Compound	Space group	Case	Method	Remark	Result
Cs12O3Te2	P21/m	-	r2SCAN+rVV10	-	calculated density 3.77 g/cm3; atomization energy per atom 2.45 eV atom⁻¹; DOS at the Fermi level 0.18 per eV per atom
BaIn2As2	R-3m	-	r2SCAN+rVV10	-	closest In–As contact distance 2.73 Å; closest Ba–As contact distance 3.28 Å
IrNi4	I4/m	-	SevenNet-l3i5 (machine-learned potential)	-	GH 94.21 GPa; polycrystalline Young's modulus (Hill) 254.4 GPa; elastic stiffness constant C11 382.7 GPa; elastic stiffness constant C12 224.1 GPa; elastic stiffness constant C13 243.1 GPa; elastic stiffness constant C33 361.8 GPa
Y5HfN6	C2/m	-	DFT-r2SCAN	-	CIELAB lightness L* 48; a* coordinate in CIELAB color space -8; CIELAB yellow-blue coordinate b* -15; chroma in the CIE L*a*b* colour space 17
1T-HfTe2	P-3m1	-	r2SCAN+rVV10	-	modulus of rigidity (G) 21.1 GPa; E-modulus 50.4 GPa; negative ratio of transverse to axial strain 0.20; calculated density 7.78 g/cm3; bulk modulus B 25.1 GPa; elastic anisotropy index Aᵁ 1.5
C3H18N3Na3O9S3	R-3	-	r2SCAN+rVV10	-	modulus of rigidity (G) 7.5 GPa; E-modulus 20.4 GPa; negative ratio of transverse to axial strain 0.36; calculated density 1.63 g/cm3; bulk modulus B 24.8 GPa; elastic anisotropy index Aᵁ 2.7
layered perovskite K2MgF4	-	-	DFT-r2SCAN	-	mh (∥ ab) 10 m₀; c-axis hole effective mass 7.2 m₀
C16H6F4N4	P21/c	-	r2SCAN+rVV10	-	heat of formation -0.06 eV atom⁻¹
Lu6Zn23	Fm-3m	-	DFT-r2SCAN	-	real part ε1 of the complex permittivity for 633 nm light -6.1; imaginary dielectric function ε2(633 nm) 25
ordered In0.5Ga0.5AlO3	C2/c	at 600 K	DFT-r2SCAN	-	a-axis phonon thermal conductivity κph 3.1 W/m-K; κL along b 2.8 W/m-K; c-axis lattice thermal conductivity 4.1 W/m-K
NpOCl	R-3m	-	r2SCAN+rVV10	-	closest Np–O contact distance 2.36 Å; closest Np–Cl contact distance 2.89 Å
SrCaCu2Si2	P-3m1	-	DFT-r2SCAN	-	Sr 4d PDOS at EF (states/eV/Sr atom) 0.46; Ca 3d PDOS at EF (states/eV/Ca atom) 0.47; Cu 3d PDOS at EF (states/eV/Cu atom) 0.27; Si 3p PDOS at EF (states/eV/Si atom) 1.22
Nb3WPt4Si4	Pm	-	PET-OMat-S (machine-learned potential)	without LO-TO splitting	highest phonon wavenumber at q = 0 (without LO–TO splitting) 417 cm-1
RbBeP	C2/m	-	r2SCAN+rVV10	-	hull distance 0.0 meV/atom; atomization energy per atom 3.34 eV atom⁻¹; calculated density 2.87 g/cm3
Cu2AgAu3	P4/mmm	-	DFT-r2SCAN	-	average net Bader charge per Cu atom 0.37 e; average net Bader charge per Ag atom 0.20 e; average net Bader charge per Au atom -0.31 e
LuNiSb(110)/KPrS2(10-14)	-	-	r2SCAN+rVV10 with HSE06 band edges	4f levels left out	valence band offset Ev(LuNiSb) − Ev(KPrS2) 2.33 eV; conduction band offset Ec(LuNiSb) − Ec(KPrS2) -0.405 eV
SrB2S4	P21/c	vacant S site (VS), site 4e at 0.37 0.6 0.83	r2SCAN with HSE06 band edges	further charges may be stable	transition level ε(+2/0) measured from the VBM 1.66 eV; transition level ε(+2/0) measured down from the CBM 2.17 eV; transition level ε(0/-1) measured from the VBM 2.33 eV; transition level ε(0/-1) measured down from the CBM 1.50 eV; transition level ε(-1/-2) measured from the VBM 3.52 eV; transition level ε(-1/-2) measured down from the CBM 0.31 eV
KScIn2Cl6	R-3	-	r2SCAN+rVV10	-	electric field gradient Vzz at K 1.88 ×10²¹ V/m²; η of the EFG at K 0.00; K quadrupolar coupling magnitude 2.75 MHz; highest ν_NQR(K) 1.37 MHz; electric field gradient Vzz at Sc -0.28 ×10²¹ V/m²; η of the EFG at Sc 0.00
ordered RbTa0.5Nb0.5O3	Imm2	-	DFT-HSE06	-	calculated density 6.643 g/cm3; nearest-neighbor distance averaged over all atoms 2.079 Å; a-axis length 5.809 Å; lattice constant b 7.967 Å; lattice parameter c 5.842 Å; average distance from the Rb site to its 12 nearest neighbors 2.883 Å
Cu5Zn	P-62m	-	DFT-r2SCAN	-	unscreened plasma frequency 8.49 eV; root-mean-square Fermi velocity 11.0 ×10⁵ m/s; ρλ 7.67 ×10⁻¹⁶ Ω m²; lowest free-carrier plasma energy 8.27 eV; largest principal plasma frequency 8.91 eV; resistivity–mean free path product along the best axis 7.23 ×10⁻¹⁶ Ω m²
Pt4AuZn5	P4/mmm	-	DFT-r2SCAN	-	n(Pt 5d) per atom summed over filled states 9.3; platinum 5d band centre (filled states only, Fermi level at zero) -3.48 eV; n(Au 5d) per atom summed over filled states 9.8; gold 5d band centre (filled states only, Fermi level at zero) -5.21 eV; n(Zn 3d) per atom summed over filled states 10; zinc 3d band centre (filled states only, Fermi level at zero) -7.56 eV
YIn2Bi	P4/mmm	-	r2SCAN+rVV10	-	elastic stiffness C11 74.6 GPa; elastic stiffness C12 49.1 GPa; elastic stiffness C13 52.7 GPa; elastic stiffness C33 73.3 GPa; elastic stiffness C44 25.5 GPa; elastic stiffness C66 19.4 GPa
ZnGa9Al2	P4/mmm	-	DFT-r2SCAN	-	unscreened Drude plasma frequency ħω_p 11.37 eV; lowest principal unscreened plasma frequency 11.03 eV; lowest plasmon energy 13.93 eV; plasmonic quality factor −ε1/ε2 at 633 nm 2.8; solar absorptance of an opaque sample 6 %; VLT (10 nm film) 9 %
SnMoF5	C2/c	-	r2SCAN+U	-	n(F 2p) per atom summed over filled states 5.6; centre of gravity of the occupied F 2p states with respect to the top of the valence band -4.56 eV
Y6C2PS3	C2/m	-	DFT-r2SCAN	-	electric field gradient Vzz at C 0.20 ×10²¹ V/m²; η of the EFG at C 0.03; electric field gradient Vzz at P 0.75 ×10²¹ V/m²; η of the EFG at P 0.08
Sc2(CN2)3	R-3c	N self-interstitial (N_i)	r2SCAN with HSE06 band edges	-	transition level ε(+1/-1) measured from the VBM 2.50 eV; transition level ε(+1/-1) measured down from the CBM 2.17 eV; transition level ε(-1/-3) measured from the VBM 3.09 eV; transition level ε(-1/-3) measured down from the CBM 1.58 eV
Bi2Te2Se	P21/m	-	HSE06 + SOC	-	thermoelectric power of the undoped crystal along its lowest-resistivity direction at 300 K -214 μV/K; thermoelectric power of the undoped crystal along its lowest-resistivity direction at 600 K -213 μV/K; thermoelectric power of the undoped crystal along its lowest-resistivity direction at 900 K -214 μV/K; S (undoped, second-best conducting axis, 300 K) -168 μV/K; S (undoped, second-best conducting axis, 900 K) 23 μV/K
YScMn2CSi2	Cm	-	PET-OMat-S (machine-learned potential)	-	atomic volume 15.0 Å3/atom
P-4m2 InGaSb2(001) [zincblende (100)] on P3121 Te(10-10)	-	-	r2SCAN+rVV10 with HSE06 band edges	-	valence band offset Ev(InGaSb2) − Ev(Te) 0.379 eV; conduction band offset Ec(InGaSb2) − Ec(Te) 0.0794 eV
P42/mnm MgF2(101) on P42/mnm MgH2(101), fit 3	-	-	r2SCAN+rVV10 with HSE06 band edges	-	valence band offset Ev(MgF2) − Ev(MgH2) -3.71 eV; conduction band offset Ec(MgF2) − Ec(MgH2) 1.04 eV
SrMg2(AsO4)2	P-1	-	DFT-r2SCAN	-	electric field gradient Vzz at Sr 7.32 ×10²¹ V/m²; η of the EFG at Sr 0.75; Sr quadrupolar coupling magnitude 54.0 MHz; highest ν_NQR(Sr) 8.57 MHz
cubic perovskite CsCaF3	Pm-3m	-	r2SCAN shifted to the HSE06 gap	-	n(0) 1.51; optical permittivity ε_opt 2.27; 589 nm refractive index 1.51; V-number 89; photon energy at which the direct absorption coefficient reaches 1 μm⁻¹ 9.25 eV; calculated absorption threshold measured from the band-gap energy 0.01 eV